Computed values

Q: What does PET-OMat-S (machine-learned potential) give for ordered Ga₀.₅Al₀.₅As in P3m1?
A: The cell volume (4 atoms) is 94.70 Å³.

Task: estimate the DFT-HSE06 result for TiPtHg in P4/nmm.
Answer: cell volume 106.8 Å³ and number of formula units Z 2

Task: estimate the DFT-PBE result for SrTeO3 in P63mc.
Answer: cell volume (Z = 2) 228.0 Å³

Task: estimate the DFT-r2SCAN result for VW₄B₃ in I4/mcm.
Answer: cell volume 364.5 Å³ and number of formula units Z 4

Q: What does BEEF-vdW give for HfAu in P4/nmm?
A: The cell volume is 79.44 Å³ and the number of atoms in the cell is 4.

Task: estimate the GFN1-xTB (tight binding) result for ordered Sn₀.₂₅Ge₀.₃₇₅Si₀.₃₇₅ in Cm.
Answer: cell volume 399.4 Å³ and number of atoms in the cell 16

Q: What does r²SCAN+U give for TlBe₂PuF₈ in P1̄?
A: The cell volume (Z = 1) is 175.8 Å³ and the volume per atom is 14.65 Å³.

Task: estimate the DFT-r2SCAN result for wurtz-stannite Ag₂CdGeS₄.
Answer: cell volume 367.7 Å³, number of atoms in the cell 16 and volume per atom 22.98 Å³

Q: What does DFT-r2SCAN give for half-Heusler ZrCoSb in F4̄3m?
A: The cell volume is 223.1 Å³, the number of atoms in the cell is 12 and the volume per atom is 18.59 Å³.

Q: What does PET-OMAD-S+D3(BJ) (machine-learned potential) give for In₄Se₃S in P6̄m2?
A: The cell volume is 428.1 Å³, the number of formula units Z is 2 and the volume per atom is 26.76 Å³.

Task: estimate the DFT-r2SCAN result for ScHfSn in P4/nmm.
Answer: cell volume (Z = 2) 139.9 Å³

Q: What does r²SCAN+rVV10 give for InAsTe3 in P21/c?
A: The cell volume (Z = 4) is 712.0 Å³.

Q: What does PET-OMat-S (machine-learned potential) give for Na2ScMnSe4 in P2/m?
A: The cell volume (8 atoms) is 180.9 Å³.

Task: estimate the PET-MAD-S 1.6 (machine-learned potential) result for LaHg₂Al in Fm3̄m.
Answer: cell volume (16 atoms) 384.6 Å³

Q: What does r²SCAN+U give for BaFe₄O₇ in P6₃/m?
A: The cell volume (Z = 2) is 319.4 Å³ and the volume per atom is 13.31 Å³.

Q: What does HSEsol give for Mg₄Cd₈Zn₄Te₁₅S in P1?
A: The cell volume is 1005 Å³ and the number of formula units Z is 1.